First-principles data

[r2SCAN+rVV10] AlInCu2Te4 (space group I-42m): cell volume = 453.9 Å³, number of formula units Z = 2
[DFT-r2SCAN] AlW2Ta3 (space group P4/mmm): cell volume = 100.8 Å³, number of formula units Z = 1
[DFT-r2SCAN] CoUBa2O6 (space group Fm-3m): cell volume = 581.4 Å³, number of formula units Z = 4
[DFT-PBE] B2 IrAl (space group Pm-3m): cell volume (2 atoms) = 27.38 Å³, volume per atom = 13.69 Å³
[r2SCAN+rVV10] GaPb2Cl7 (space group Pmn2_1): cell volume (Z = 2) = 571.2 Å³
[DFT-PBEsol] rock-salt sodium bromide (space group Fm-3m): cell volume = 209.0 Å³, number of formula units Z = 4
[DFT-PBE] Ni2Mg2H (space group P4/mmm): cell volume (Z = 1) = 59.70 Å³
[PET-OMat-S+D3(BJ) (machine-learned potential)] Al2GaAs2Sb (space group P3m1): cell volume = 149.3 Å³, number of formula units Z = 1
[DFT-PBEsol] TiZrGe2Sb2 (space group P4mm): cell volume = 116.7 Å³, number of atoms in the cell = 6, volume per atom = 19.45 Å³
[r2SCAN+D4] MoO3·H2O (space group P1): cell volume = 142.5 Å³, number of atoms in the cell = 14
[DFT-HSE06] zircon-type gadolinium arsenate: cell volume = 326.3 Å³, number of atoms in the cell = 24
[PBEsol+D3(BJ)] Al6P2AsSb3 (space group P3m1): cell volume = 296.4 Å³, number of atoms in the cell = 12
[DFT-r2SCAN] BaRuNiAs2 (space group I-4m2): cell volume (10 atoms) = 205.8 Å³
[DFT-r2SCAN] Au4Ti (space group I4/m): cell volume = 169.9 Å³, number of formula units Z = 2
[OFR2] Al3Ru2Cd (space group P4/mmm): cell volume (6 atoms) = 88.60 Å³
[DFT-PBEsol] Be2MgP2 (space group P-3m1): cell volume (5 atoms) = 70.37 Å³
[DFT-r2SCAN] WMoGe2Si2 (space group Amm2): cell volume = 170.5 Å³, number of formula units Z = 2
[DFT-PBEsol] CuAgCoTi (space group P4mm): cell volume (Z = 1) = 53.93 Å³
[DFT-r2SCAN] MgSc2Ir (space group Fm-3m): cell volume = 297.1 Å³, number of formula units Z = 4, volume per atom = 18.57 Å³
[vdW-DF] ZnMg4Te5 (space group R-3m): cell volume (hexagonal axes, 30 atoms) = 835.2 Å³, volume per atom = 27.84 Å³
[r2SCANh] vysotskite (palladium sulfide) (space group P4_2/m): cell volume (16 atoms) = 276.2 Å³
[r2SCAN+rVV10] CuAgGe4N6 (space group Amm2): cell volume (48 atoms) = 593.9 Å³
[rVV10] SnWMoS6 (space group Cm): cell volume (Z = 2) = 368.3 Å³
[DFT-HSE06] TiZr3Ba4O12 (space group P4/mmm): cell volume (20 atoms) = 284.4 Å³
[r2SCANh] Zn3HgSeTe3 (space group R3m): cell volume (hexagonal axes) = 686.1 Å³, number of atoms in the cell = 24
[r2SCAN+D3(BJ)] AlInS2O (space group C2): cell volume = 321.6 Å³, number of formula units Z = 4
[MACE-MPA-0 (machine-learned potential)] FeAl6Si2 (space group P-62m): cell volume = 135.4 Å³, number of atoms in the cell = 9, volume per atom = 15.04 Å³
[DFT-PBE] Zr2SbSi3 (space group C2/m): cell volume = 446.7 Å³, number of atoms in the cell = 24, volume per atom = 18.61 Å³
[PET-OMat-S+D3(BJ) (machine-learned potential)] SnCdLi2S3Se (space group Cm): cell volume = 364.8 Å³, number of atoms in the cell = 16
[DFT-r2SCAN] GaCo3 (space group Immm): cell volume (Z = 2) = 92.04 Å³
[PET-MAD-S 1.6 (machine-learned potential)] Si4Ge3Sn (space group Pm): cell volume = 182.3 Å³, number of formula units Z = 1, volume per atom = 22.79 Å³
[rVV10] C6H4F4Br2P2 (space group P-1): cell volume = 272.7 Å³, number of atoms in the cell = 18